Calculated properties

r²SCAN run on α-quartz SiO2 (remark: doubtful) finished: unit-cell volume (9 atoms) = 113.9 Å³
PBE run on TaMo2N3 (space group No. 155) finished: unit-cell volume (hexagonal axes, Z = 3) = 188.8 Å³
r²SCAN run on YRuAl (space group No. 62) finished: unit-cell volume (24 atoms) = 452.2 Å³
r²SCAN run on TiNbNi2P16 (space group No. 149) finished: unit-cell volume = 305.2 Å³, number of formula units Z = 1
PBEsol run on Ca2AuO2I (space group R-3m) finished: unit-cell volume (hexagonal axes, 18 atoms) = 376.6 Å³, volume per atom = 20.92 Å³
PET-MAD-S 1.6 (machine-learned potential) run on Pb2Zn2SnSe5 (space group No. 160) (remark: doubtful: it relaxed to a cell whose proportions differ from the given one's by over 8%) finished: unit-cell volume (hexagonal axes) = 1619 Å³, number of atoms in the cell = 60
SevenNet-0 (machine-learned potential) run on Ca2CdAsSb (space group No. 36) finished: unit-cell volume = 562.2 Å³, number of atoms in the cell = 20, volume per atom = 28.11 Å³
OFR2 run on Li2HgSiSe4 (space group No. 82) finished: unit-cell volume = 381.5 Å³, number of formula units Z = 2, volume per atom = 23.84 Å³
r²SCAN run on ZrCo12B6 (space group R-3m) finished: unit-cell volume (hexagonal axes, Z = 3) = 543.2 Å³, volume per atom = 9.530 Å³
PBE run on Zr2Ta3N5 (space group R-3m) finished: unit-cell volume (hexagonal axes) = 338.9 Å³, number of atoms in the cell = 30
PBEsol run on WMoIrRu (space group No. 47) finished: unit-cell volume (Z = 1) = 58.12 Å³, volume per atom = 14.53 Å³
LDA run on CdCN2 (space group No. 166) finished: unit-cell volume (hexagonal axes) = 103.3 Å³, number of formula units Z = 3